At the GGA-PBEsol level, fluorite-type CoSi<sub>2</sub> shows a minimum optical phonon frequency ω<sub>min</sub> at the Γ point (imaginary modes negative) of 340.2 1/cm, an electron-phonon coupling parameter of 0.377 and an electron MFP at room temperature of 10.82 nm. According to GGA-PBEsol, Ga<sub>2</sub>Al<sub>3</sub>As<sub>5</sub> in R3m has a minimum optical phonon frequency ω<sub>min</sub> at the Γ point (imaginary modes negative) of 43.70 1/cm. At the PET-OMAD-S (machine-learned potential) level, LiGaAl in P63/mmc shows a minimum optical phonon frequency ω<sub>min</sub> at the Γ point (imaginary modes negative) of 31.46 1/cm. According to GGA-PBEsol, AuCd in P6<sub>3</sub>/mmc (on the lattice of AuSn) has a minimum optical phonon frequency ω<sub>min</sub> at the Γ point (imaginary modes negative) of 75.94 1/cm, a ρ<sub>ab</sub> (phonon-limited, 300 K) of 6.093 μΩ-cm, a phonon contribution to the c-axis resistivity at room temperature of 6.781 μΩ-cm, an electron-phonon coupling parameter of 0.287 and an electron MFP at room temperature of 21.68 nm. According to SevenNet-l3i5 (machine-learned potential), CuWMoAl in F-43m has a minimum optical phonon frequency ω<sub>min</sub> at the Γ point (imaginary modes negative) of 112.6 1/cm. At the GGA-PBEsol level, Rb<sub>2</sub>AgI<sub>3</sub> in P-3m1 shows a minimum optical phonon frequency ω<sub>min</sub> at the Γ point (imaginary modes negative) of 33.30 1/cm, a relative permittivity ε<sub>r</sub> (electronic contribution, averaged over directions) of 3.880, a static refractive index n(0) averaged over directions of 1.970 and a birefringence (n<sub>e</sub> − n<sub>o</sub>) of -0.108. According to PET-OMat-S (machine-learned potential), WRuRhAl in P4mm has a minimum optical phonon frequency ω<sub>min</sub> at the Γ point (imaginary modes negative) of 126.2 1/cm. According to GGA-PBEsol, TiMoAl<sub>2</sub> in I4/mmm has a minimum optical phonon frequency ω<sub>min</sub> at the Γ point (imaginary modes negative) of 197.2 1/cm. According to LDA, LaAl6 in Pm-3m has a minimum optical phonon frequency ω<sub>min</sub> at the Γ point (imaginary modes negative) of -103.3 1/cm. At the GFN1-xTB (tight binding) level, WC-type ZrS shows a minimum optical phonon frequency ω<sub>min</sub> at the Γ point (imaginary modes negative) of 175.3 1/cm. According to GGA-PBEsol, O3-NaScO<sub>2</sub> in R-3m (-1% biaxial strain in the (0001) plane) has a minimum optical phonon frequency ω<sub>min</sub> at the Γ point (imaginary modes negative) of 170.4 1/cm, a lattice thermal conductivity (κ<sub>xx</sub> + κ<sub>yy</sub> + κ<sub>zz</sub>)/3 at room temperature of 13.31 W/m-K, a basal-plane (⊥ c) lattice thermal conductivity at room temperature of 16.61 W/m-K and an orientation-averaged phonon thermal conductivity at room temperature for isotopically pure material of 13.31 W/m-K. At the GGA-PBE level, CoTi<sub>2</sub> in Fm-3m shows a minimum optical phonon frequency ω<sub>min</sub> at the Γ point (imaginary modes negative) of 235.3 1/cm. According to GGA-PBEsol, KMgAs in P4/nmm has a minimum optical phonon frequency ω<sub>min</sub> at the Γ point (imaginary modes negative) of 99.39 1/cm, a lattice thermal conductivity (κ<sub>xx</sub> + κ<sub>yy</sub> + κ<sub>zz</sub>)/3 at room temperature of 3.816 W/m-K, a basal-plane (⊥ c) lattice thermal conductivity at room temperature of 4.933 W/m-K, a lattice thermal conductivity κ<sub>L</sub> along c at room temperature of 1.583 W/m-K and an orientation-averaged phonon thermal conductivity at room temperature for isotopically pure material of 3.887 W/m-K. According to GGA-PBEsol, Ca<sub>3</sub>BN<sub>3</sub> in P4/mmm (-3.6% biaxial strain in the (001) plane, other dimensions held) has a minimum optical phonon frequency ω<sub>min</sub> at the Γ point (imaginary modes negative) of 101.7 1/cm. At the MACE-MPA-0 (machine-learned potential) level, TiVCN in P3m1 shows a minimum optical phonon frequency ω<sub>min</sub> at the Γ point (imaginary modes negative) of 206.2 1/cm. At the GGA-PBEsol level, In<sub>2</sub>PAs in R-3m shows a minimum optical phonon frequency ω<sub>min</sub> at the Γ point (imaginary modes negative) of 97.48 1/cm, a ρ<sub>ab</sub> (phonon-limited, 300 K) of 28.53 μΩ-cm, a phonon contribution to the c-axis resistivity at room temperature of 27.32 μΩ-cm, an electron-phonon coupling parameter of 0.932 and an electron MFP at room temperature of 3.886 nm. According to GGA-PBEsol, wurtzite GaP (+2.4% uniaxial strain along [11-20], other dimensions held) has a minimum optical phonon frequency ω<sub>min</sub> at the Γ point (imaginary modes negative) of 74.16 1/cm. According to GGA-PBEsol, rock-salt NaF (-1% uniaxial strain along [110]) has a minimum optical phonon frequency ω<sub>min</sub> at the Γ point (imaginary modes negative) of 244.0 1/cm. According to GFN1-xTB (tight binding), InGaAsP<sub>3</sub> in P3m1 has a minimum optical phonon frequency ω<sub>min</sub> at the Γ point (imaginary modes negative) of 54.12 1/cm. At the GGA-PBEsol level, CaC2-type BaO<sub>2</sub> (at 2.5 GPa) shows a minimum optical phonon frequency ω<sub>min</sub> at the Γ point (imaginary modes negative) of 179.0 1/cm. At the PET-MAD-S 1.6 (machine-learned potential) level, HfZr<sub>3</sub>N<sub>4</sub> in P-6m2 shows a minimum optical phonon frequency ω<sub>min</sub> at the Γ point (imaginary modes negative) of 102.2 1/cm. According to r²SCAN, Ir<sub>3</sub>Cu in P-6m2 has a minimum optical phonon frequency ω<sub>min</sub> at the Γ point (imaginary modes negative) of 75.41 1/cm, a ρ<sub>ab</sub> (phonon-limited, 300 K) of 13.99 μΩ-cm, a phonon contribution to the c-axis resistivity at room temperature of 22.61 μΩ-cm, an electron-phonon coupling parameter of 0.531 and an electron MFP at room temperature of 3.853 nm. According to PET-OMat-S (machine-learned potential), ScInN2 in I-42d has a minimum optical phonon frequency ω<sub>min</sub> at the Γ point (imaginary modes negative) of 131.5 1/cm, a lattice thermal conductivity (κ<sub>xx</sub> + κ<sub>yy</sub> + κ<sub>zz</sub>)/3 at room temperature of 33.34 W/m-K, a basal-plane (⊥ c) lattice thermal conductivity at room temperature of 32.71 W/m-K, a lattice thermal conductivity κ<sub>L</sub> along c at room temperature of 34.61 W/m-K and an orientation-averaged phonon thermal conductivity at room temperature for isotopically pure material of 33.46 W/m-K. According to PET-OMAD-S (machine-learned potential), TaW<sub>2</sub>Cu in F-43m has a minimum optical phonon frequency ω<sub>min</sub> at the Γ point (imaginary modes negative) of 111.4 1/cm. According to r²SCAN, Hf2NbCN2 in P-3m1 has a minimum optical phonon frequency ω<sub>min</sub> at the Γ point (imaginary modes negative) of 115.2 1/cm. At the MACE-MPA-0 (machine-learned potential) level, MoW<sub>3</sub>Si<sub>8</sub> in C2/m shows a minimum optical phonon frequency ω<sub>min</sub> at the Γ point (imaginary modes negative) of 104.5 1/cm. At the optB88-vdW level, ScGaO3 in Pm-3m shows a minimum optical phonon frequency ω<sub>min</sub> at the Γ point (imaginary modes negative) of -285.3 1/cm. At the GGA-PBEsol level, beta-SrCN2 in R-3m (-1.6% biaxial strain in the (0001) plane) shows a minimum optical phonon frequency ω<sub>min</sub> at the Γ point (imaginary modes negative) of 210.5 1/cm. At the GGA-PBE level, TaB2 in P6/mmm (on the lattice of HfB2) shows a minimum optical phonon frequency ω<sub>min</sub> at the Γ point (imaginary modes negative) of 331.9 1/cm. According to r²SCAN, ZrTiN<sub>2</sub> in P-6m2 (on the lattice of ZrMoN2) has a minimum optical phonon frequency ω<sub>min</sub> at the Γ point (imaginary modes negative) of 177.3 1/cm, a ρ<sub>ab</sub> (phonon-limited, 300 K) of 44.92 μΩ-cm, a phonon contribution to the c-axis resistivity at room temperature of 27.32 μΩ-cm, an electron-phonon coupling parameter of 0.697 and an electron MFP at room temperature of 3.354 nm. According to PET-MAD-S 1.6 (machine-learned potential), MgZnO<sub>2</sub> in R3m (+1.5% biaxial strain in the (0001) plane) has a minimum optical phonon frequency ω<sub>min</sub> at the Γ point (imaginary modes negative) of 126.3 1/cm. At the r²SCAN level, rock-salt YS (+2% uniaxial strain along [110]) shows a minimum optical phonon frequency ω<sub>min</sub> at the Γ point (imaginary modes negative) of 283.9 1/cm, an electron-phonon coupling parameter of 0.760 and an electron MFP at room temperature of 3.929 nm.